Simulation summary

When LaSc0.5Lu0.5O3/LaScO3 on LaSc0.5Lu0.5O3(001) is calculated with a dielectric-dependent hybrid + spin-orbit coupling, the theoretical energy gap of LaSc0.5Lu0.5O3 is 6.315 eV and the theoretical energy gap of LaScO3 is 6.073 eV.
We ran r2SCAN+rVV10 with HSE06 band edges on a CsCuO(010)/Si(111) junction, lattice match 4 and found that its valence-band edge of CsCuO above that of Si is -0.0154 eV and its conduction-band edge of CsCuO above that of Si is 1.06 eV.